Calculated properties

## Ge2 Si1 Sn1 [C222], neutral Sn-on-Ge antisite (site 1 of 2), 24-atom cell, chemical potentials of the pure elements
AM05 results
remark: doubtful: it includes the strain energy of another functional's geometry
E_form: 0.34 eV

## Dy3InC [Pm-3m]
r2SCAN results
Dy 5d projected DOS at the Fermi level (states/eV per Dy atom): 0.10
In 5s projected DOS at the Fermi level (states/eV per In atom): 0.001
In 5p projected DOS at the Fermi level (states/eV per In atom): 0.046
C 2p projected DOS at the Fermi level (states/eV per C atom): 0.017

## Au2 Mg1 Sr2 [Immm]
r2SCAN results
Fermi-level density of states: 0.45 per eV per atom

## Cs4 O5 Rb2 Zn2 [Cm]
r2SCAN results
cell volume per atom: 24.4 Å3/atom

## Ba3 In2 P4 [Pnnm]
r2SCAN and r2SCAN+rVV10 results
static dielectric constant: 15.7

## CsCaErCl6 [P312]
r2SCAN+rVV10 results
remark: 4f levels left out
distance to the convex hull: 34 meV atom⁻¹
calculated density: 2.92 g/cm3

## Y3Au2In2 [Cmmm]
r2SCAN results
Drude plasma energy ħΩ_p: 3.47 eV
√⟨v_F²⟩: 4.54 ×10⁵ m/s
product of electrical resistivity ρ and carrier mean free path λ: 20.7 ×10⁻¹⁶ Ω m²
minimum unscreened plasma frequency: 2.34 eV
ωp,max: 3.94 eV
resistivity–mean free path product along the best axis: 16.4 ×10⁻¹⁶ Ω m²

## Ca3 Sr1 Te4 [Cmmm]
r2SCAN + spin-orbit coupling results
intrinsic Seebeck coefficient along the a axis at 900 K: -235 uV/K
undoped thermopower at 900 K with ∇T along b: -242 uV/K
Seebeck tensor component Scc at 900 K without doping: -235 uV/K

## K2 Li2 Se4 Zr1 [C2/m]
r2SCAN results
average K Bader charge: 0.81 e
average Li Bader charge: 0.87 e
average Zr Bader charge: 2.09 e
average Se Bader charge: -1.36 e

## Y4GeTe4 [C2/m]
r2SCAN+rVV10 with HSE06 band edges results
p-type pinning level above the valence band edge: 0.22 eV
depth of the n-type pinning level below EC: -1.08 eV

## ZnPdTeO6 [P-31c], holes
HSE06 + spin-orbit coupling results
thermopower S with 1e+18 carriers/cm³ at 900 K: 854 uV/K
thermopower S with 1e+19 carriers/cm³ at 900 K: 656 uV/K
thermopower S with 1e+20 carriers/cm³ at 900 K: 457 uV/K
thermopower S with 1e+21 carriers/cm³ at 900 K: 258 uV/K

## As4 Ba3 P2 Sr3 [P-62m]
r2SCAN+rVV10 and r2SCAN results
Fröhlich coupling constant α for electrons: 0.897
electron polaron binding energy Ep: 21 meV
polaron-renormalized electron effective mass: 0.36 m_e
Fröhlich electron-phonon coupling parameter for holes: 1.20
binding energy of the hole polaron: 28 meV
polaron-renormalised hole mass: 0.87 m_e